TlOsO3 in No. 148; r2SCAN meta-GGA; largest atomic moment 1.41 μB; magnetisation 0.39 T
NdCrB4 in No. 55; r2SCAN meta-GGA (remark: 4f moments left out); largest atomic moment 1.84 μB; magnetisation 0.00 T; size of the spin polarisation at Fermi level 0.00 %; lead of parallel spins over the best other order -263 meV per magnetic atom
CoNi6Pd in No. 225; r2SCAN meta-GGA; largest atomic moment 1.99 μB; magnetisation 0.86 T; size of the spin polarisation at Fermi level 70 %; lead of parallel spins over the best other order 81 meV per magnetic atom
CdGe5Mo2O12 in No. 149; r2SCAN+U; largest atomic moment 1.67 μB; magnetisation 0.00 T; lead of parallel spins over the best other order -423.9 meV per magnetic atom
CaV4O9 in No. 85; r2SCAN+U (remark: the magnetic order is undecided); largest atomic moment 0.70 μB; magnetisation 0.00 T; lead of parallel spins over the best other order -3 meV per magnetic atom
Li2MnC2O7F in No. 2; r2SCAN+U; largest atomic moment 2.60 μB; magnetisation 0.00 T; lead of parallel spins over the best other order -16.8 meV per magnetic atom
Ba2Ru3O10 in No. 12; r2SCAN meta-GGA; largest atomic moment 1.12 μB; magnetisation 0.00 T; size of the spin polarisation at Fermi level 0.00 %
K3U2Se6 in No. 167; r2SCAN+rVV10 (remark: the magnetic order is undecided); largest atomic moment 1.94 μB; magnetisation 0.10 T; lead of parallel spins over the best other order -1 meV per magnetic atom